DFT results

* KIn2 (Imma, #74): GGA-PBEsol unit cell volume 372.2 Å³, number of formula units Z 4
* InI (Cmcm): BEEF-vdW unit cell volume (Z = 4) 338.4 Å³, volume per atom 42.30 Å³
* CdZn2O3 (C2, #5): GGA-PBEsol unit cell volume (24 atoms) 315.7 Å³
* Hf4AuZnN2 (P-6m2, #187): HSE unit cell volume 126.6 Å³, number of atoms in the cell 8
* CaY3Au4Li4 (Cm, #8): GGA-PBEsol unit cell volume (Z = 2) 485.6 Å³, volume per atom 20.23 Å³
* C24H10Cr2F4O10P2 (P-1, #2): r2SCAN+rVV10 unit cell volume 644.3 Å³, number of formula units Z 1, volume per atom 12.39 Å³
* CaCo2P2 (P-3m1, #164): r²SCAN unit cell volume (Z = 1) 77.85 Å³
* La2LuTiO6 (P21/c, #14): r²SCAN unit cell volume (Z = 2) 270.8 Å³, volume per atom 13.54 Å³